Calculated properties

According to r2SCAN+rVV10, a (401̄) slab of Ge₂SeS₃ [Cm] (S-terminated, with S beneath and, on the other side, S-terminated, with Se beneath) has a mean surface energy of 0.13 J/m² and a mean tensile surface stress averaged over directions of 0.0 N/m.
At the hybrid DFT (HSE06) level, VF4 [Pmna] shows a sizes of the largest moments within atomic spheres (V) of 0.75 μB.